{"compound": "orthorhombic Ca2GeS3", "space_group": "Immm", "system": "p-type carriers", "method": "r2SCAN with spin–orbit coupling", "Seebeck coefficient (1e+18 cm⁻³ doping, 900 K) [uV/K]": 723, "Seebeck coefficient (1e+19 cm⁻³ doping, 900 K) [uV/K]": 525, "Seebeck coefficient (1e+20 cm⁻³ doping, 900 K) [uV/K]": 326, "Seebeck coefficient (1e+21 cm⁻³ doping, 900 K) [uV/K]": 124}
{"compound": "tetragonal Cu2MgSiS4", "space_group": "I-42m", "system": "conduction-band electrons", "method": "r2SCAN with spin–orbit coupling", "Seebeck coefficient (1e+18 cm⁻³ doping, 900 K) [uV/K]": -564, "Seebeck coefficient (1e+19 cm⁻³ doping, 900 K) [uV/K]": -373, "Seebeck coefficient (1e+20 cm⁻³ doping, 900 K) [uV/K]": -228, "Seebeck coefficient (1e+21 cm⁻³ doping, 900 K) [uV/K]": -149}
{"compound": "monoclinic Mg2Si5N8", "space_group": "Cc", "system": "conduction-band electrons", "method": "r2SCAN with spin–orbit coupling", "Seebeck coefficient (1e+18 cm⁻³ doping, 900 K) [uV/K]": -531, "Seebeck coefficient (1e+19 cm⁻³ doping, 900 K) [uV/K]": -334, "Seebeck coefficient (1e+20 cm⁻³ doping, 900 K) [uV/K]": -154}
{"compound": "HfO2", "space_group": "Pca21", "system": "holes", "method": "r2SCAN with spin–orbit coupling", "Seebeck coefficient (1e+18 cm⁻³ doping, 900 K) [uV/K]": 835, "Seebeck coefficient (1e+19 cm⁻³ doping, 900 K) [uV/K]": 637, "Seebeck coefficient (1e+20 cm⁻³ doping, 900 K) [uV/K]": 440, "Seebeck coefficient (1e+21 cm⁻³ doping, 900 K) [uV/K]": 250}
{"compound": "triclinic MgAl2Si6O16", "space_group": "P1", "system": "conduction-band electrons", "method": "r2SCAN with spin–orbit coupling", "Seebeck coefficient (1e+18 cm⁻³ doping, 900 K) [uV/K]": -556, "Seebeck coefficient (1e+19 cm⁻³ doping, 900 K) [uV/K]": -359, "Seebeck coefficient (1e+20 cm⁻³ doping, 900 K) [uV/K]": -173}
{"compound": "monoclinic BS2F3", "space_group": "C2/c", "system": "p-type carriers", "method": "r2SCAN with spin–orbit coupling", "Seebeck coefficient (1e+18 cm⁻³ doping, 900 K) [uV/K]": 791, "Seebeck coefficient (1e+19 cm⁻³ doping, 900 K) [uV/K]": 593, "Seebeck coefficient (1e+20 cm⁻³ doping, 900 K) [uV/K]": 394, "Seebeck coefficient (1e+21 cm⁻³ doping, 900 K) [uV/K]": 197}
{"compound": "tetragonal MgAl2GeN4", "space_group": "I-42m", "system": "p-type carriers", "method": "r2SCAN with spin–orbit coupling", "Seebeck coefficient (1e+18 cm⁻³ doping, 900 K) [uV/K]": 896, "Seebeck coefficient (1e+19 cm⁻³ doping, 900 K) [uV/K]": 697, "Seebeck coefficient (1e+20 cm⁻³ doping, 900 K) [uV/K]": 499, "Seebeck coefficient (1e+21 cm⁻³ doping, 900 K) [uV/K]": 302}
{"compound": "orthorhombic Cs2LiPO4", "space_group": "Cmc2_1", "system": "conduction-band electrons", "method": "HSE06 with spin–orbit coupling", "Seebeck coefficient (1e+18 cm⁻³ doping, 900 K) [uV/K]": -531, "Seebeck coefficient (1e+19 cm⁻³ doping, 900 K) [uV/K]": -335, "Seebeck coefficient (1e+20 cm⁻³ doping, 900 K) [uV/K]": -153}
{"compound": "orthorhombic perovskite KCdF3", "system": "p-type carriers", "method": "HSE06 with spin–orbit coupling", "Seebeck coefficient (1e+18 cm⁻³ doping, 900 K) [uV/K]": 800, "Seebeck coefficient (1e+19 cm⁻³ doping, 900 K) [uV/K]": 602, "Seebeck coefficient (1e+20 cm⁻³ doping, 900 K) [uV/K]": 403, "Seebeck coefficient (1e+21 cm⁻³ doping, 900 K) [uV/K]": 204}
{"compound": "tetragonal Ca4In2N", "space_group": "I4_1/amd", "system": "conduction-band electrons", "method": "HSE06 with spin–orbit coupling", "Seebeck coefficient (1e+18 cm⁻³ doping, 900 K) [uV/K]": 22, "Seebeck coefficient (1e+19 cm⁻³ doping, 900 K) [uV/K]": 22, "Seebeck coefficient (1e+20 cm⁻³ doping, 900 K) [uV/K]": 22, "Seebeck coefficient (1e+21 cm⁻³ doping, 900 K) [uV/K]": 25}
{"compound": "PbP7", "space_group": "P21/c", "system": "electrons", "method": "r2SCAN with spin–orbit coupling", "remark": "The undoped crystal's own electrons and holes change the coefficient by 10 μV/K or more up to 10¹⁹ per cm³ at 900 K, and the second set's often at heavier doping and lower temperature too. Those values hang on the gap, and on giving electrons and holes the same relaxation time. r2SCAN usually makes a gap too narrow. HSE06 gives these bands a gap of 1.21 eV", "Seebeck coefficient (1e+18 cm⁻³ doping, 900 K) [uV/K]": -104, "Seebeck coefficient (1e+19 cm⁻³ doping, 900 K) [uV/K]": -487, "Seebeck coefficient (1e+20 cm⁻³ doping, 900 K) [uV/K]": -309, "Seebeck coefficient (1e+21 cm⁻³ doping, 900 K) [uV/K]": -129}
{"compound": "hexagonal NaNbO2", "space_group": "P6_3/mmc", "system": "conduction-band electrons", "method": "r2SCAN with spin–orbit coupling", "Seebeck coefficient (1e+18 cm⁻³ doping, 900 K) [uV/K]": -831, "Seebeck coefficient (1e+19 cm⁻³ doping, 900 K) [uV/K]": -633, "Seebeck coefficient (1e+20 cm⁻³ doping, 900 K) [uV/K]": -436, "Seebeck coefficient (1e+21 cm⁻³ doping, 900 K) [uV/K]": -246}